DFT results

[r2SCAN meta-GGA] amorphous TiCuNiNbZr (atomic ratio Ti:Cu:Ni:Nb:Zr = 30:20:20:15:15) (remark: a learned potential made the glass; this method failed its lab check): total thermal conductivity k (600 K) = 9.51 W/m·K
[r2SCAN meta-GGA] amorphous WZn (atomic ratio W:Zn = 62:38) (remark: a learned potential made the glass; some cells are partly ordered; this method failed its lab check): total thermal conductivity k (100 K) = 1.76 W/m·K, total thermal conductivity k (150 K) = 2.47 W/m·K, total thermal conductivity k (200 K) = 3.16 W/m·K, total thermal conductivity k (250 K) = 3.82 W/m·K, total thermal conductivity k (400 K) = 5.80 W/m·K, total thermal conductivity k (500 K) = 7.14 W/m·K
[r2SCAN meta-GGA] amorphous W45B32Ta23 (remark: a learned potential made the glass; this method failed its lab check): total thermal conductivity k (100 K) = 1.85 W/m·K, total thermal conductivity k (150 K) = 2.59 W/m·K, total thermal conductivity k (200 K) = 3.31 W/m·K, total thermal conductivity k (250 K) = 4.01 W/m·K, total thermal conductivity k (400 K) = 6.11 W/m·K, total thermal conductivity k (500 K) = 7.52 W/m·K
[r2SCAN meta-GGA] amorphous TiAlC (atomic ratio Ti:Al:C = 40:35:25) (remark: a learned potential made the glass; this method failed its lab check): total thermal conductivity k (100 K) = 1.62 W/m·K, total thermal conductivity k (150 K) = 2.33 W/m·K, total thermal conductivity k (200 K) = 2.97 W/m·K, total thermal conductivity k (250 K) = 3.58 W/m·K, total thermal conductivity k (400 K) = 5.31 W/m·K, total thermal conductivity k (500 K) = 6.45 W/m·K
[r2SCAN meta-GGA] amorphous Mo50Ni50 (remark: a learned potential made the glass; some cells are partly ordered; this method failed its lab check): total thermal conductivity k (600 K) = 13.8 W/m·K
[r2SCAN meta-GGA] amorphous TiCaW (atomic ratio Ti:Ca:W = 70:24:6) (remark: a learned potential made the glass; the alloy has partly unmixed; this method failed its lab check): total thermal conductivity k (100 K) = 1.57 W/m·K, total thermal conductivity k (150 K) = 2.21 W/m·K, total thermal conductivity k (200 K) = 2.82 W/m·K, total thermal conductivity k (250 K) = 3.40 W/m·K, total thermal conductivity k (400 K) = 5.16 W/m·K, total thermal conductivity k (500 K) = 6.36 W/m·K
[r2SCAN meta-GGA] amorphous NiIrTa (atomic ratio Ni:Ir:Ta = 52:39:9) (remark: a learned potential made the glass; some cells are partly ordered; this method failed its lab check): total thermal conductivity k (600 K) = 15.4 W/m·K